We ran MS1 on a sheet of CaPb2Br6 (space group C2/m) (1 layer) (remark: doubtful) and found that its mh* (harmonic average over directions) is 2.109 m_0.
We ran GAM on HgCd3S4 (space group R3m) (on the lattice of HgZn3S4) and found that its mh* (harmonic average over directions) is 0.369 m_0.
We ran r²SCAN+rVV10 on Sn2OBr2 (space group C2/m) and found that its mh* (harmonic average over directions) is 0.729 m_0.
When Ag2CuPO4 (space group P1) (+0.8% uniaxial strain along [001]) is calculated with LAK, the mh* (harmonic average over directions) is 2.857 m_0.
When H4Hg2N2BrCl (space group Pmm2) is calculated with GGA-PBEsol (remark: doubtful), the mh* (harmonic average over directions) is 0.784 m_0.
We ran GGA-PBEsol on Li2GaBSe4 (space group I-4) and found that its mh* (harmonic average over directions) is 0.423 m_0, its G_Hill is 21.16 GPa, its Young's modulus (Voigt–Reuss–Hill average) is 55.07 GPa, its second-order elastic constant C11 is 72.64 GPa and its second-order elastic constant C12 is 25.44 GPa.
We ran HSE06 on MgBeMn2Te4 (space group Cm) (+1.5% uniaxial strain along [010]) and found that its mh* (harmonic average over directions) is 0.545 m_0 and its largest local spin magnetic moment μ_spin is 4.490 Bohr magnetons.
We ran mTASK on UBi2O6 (space group P-3m1) (+3% biaxial strain in the (0001) plane) and found that its mh* (harmonic average over directions) is 1.809 m_0.
We ran GGA-PBEsol on CoIr3Sb4Te4 (space group R3) and found that its mh* (harmonic average over directions) is 0.277 m_0, its G_Hill is 82.34 GPa, its Young's modulus (Voigt–Reuss–Hill average) is 204.1 GPa, its highest Gamma-point phonon wavenumber of the calculated cell is 237.9 cm-1, its enthalpy of mixing ΔH_mix from the P213 end members IrSbTe and CoSbTe is 7.648 meV atom⁻¹ and its polycrystalline Poisson's ratio ν (Hill average) is 0.239.
When Sr2SeS2 (space group C2/m) is calculated with GGA-PBEsol, the mh* (harmonic average over directions) is 0.673 m_0, the G_Hill is 16.26 GPa, the Young's modulus (Voigt–Reuss–Hill average) is 43.89 GPa, the polycrystalline Poisson's ratio ν (Hill average) is 0.350 and the isotropic aggregate VP is 4.184 km/s.
When In2Al5As4P3 (space group R3m) (at 2 GPa) is calculated with r²SCAN, the mh* (harmonic average over directions) is 0.316 m_0.
We ran PBEsol+D3 on C20H10N2 (space group P-1) (remark: doubtful) and found that its mh* (harmonic average over directions) is 2.636 m_0.
We ran rev-vdW-DF2 on AuCl3 (space group P21/c) (+1% biaxial strain in the (001) plane) (remark: doubtful) and found that its mh* (harmonic average over directions) is 1.980 m_0.
We ran PBEsol+D3(BJ) on InAl3P3As (space group Pm) and found that its mh* (harmonic average over directions) is 0.355 m_0.
We ran r²SCAN+D4 on Lu2TeSeH2 (space group P-6m2) (1 + 1 superlattice) and found that its mh* (harmonic average over directions) is 0.204 m_0.
We ran PBEsol+D3(BJ) on GeS2 (space group I-42d) (+2% biaxial strain in the (100) plane) and found that its mh* (harmonic average over directions) is 0.505 m_0, its E(ε) − E(0) is 3.721 meV atom⁻¹ and its mean in-plane stress σ∥ (positive = tensile) is 1.332 GPa.
We ran BEEF-vdW on LiAgAl2Te2Se2 (space group C2) (remark: doubtful) and found that its mh* (harmonic average over directions) is 0.834 m_0.
We ran r²SCAN+D3(BJ) on C18H14N2S4 (space group P21/c) (+1% biaxial strain in the (100) plane, other dimensions held) (remark: doubtful) and found that its mh* (harmonic average over directions) is 5.388 m_0.
We ran LDA on SrBi2S4 (space group R-3m) and found that its mh* (harmonic average over directions) is 0.388 m_0.
We ran r²SCAN+D4 on BaSrCaS3 (space group C2/m) and found that its mh* (harmonic average over directions) is 0.580 m_0, its highest Gamma-point phonon wavenumber of the calculated cell is 289.0 cm-1 and its enthalpy of mixing ΔH_mix from the P-3m1 end members Ba2CaS3 and Sr2CaS3 is 15.15 meV atom⁻¹.
When InGa4Al2Sb7 (space group R3m) is calculated with r²SCAN (remark: doubtful: the gap is so narrow that the bands may be inverted), the mh* (harmonic average over directions) is 0.082 m_0.
We ran GGA-PBEsol on La2LuAlO6 (space group P21/c) and found that its mh* (harmonic average over directions) is 1.395 m_0, its G_Hill is 80.73 GPa, its Young's modulus (Voigt–Reuss–Hill average) is 209.0 GPa, its polycrystalline Poisson's ratio ν (Hill average) is 0.295 and its isotropic aggregate VP is 6.047 km/s.
We ran r²SCAN on WO3 (space group P-421m) (+1.5% biaxial strain in the (110) plane, other dimensions held) (remark: doubtful) and found that its mh* (harmonic average over directions) is 1.694 m_0.
When KTlI2 (space group R3m) is calculated with r²SCAN, the mh* (harmonic average over directions) is 1.309 m_0.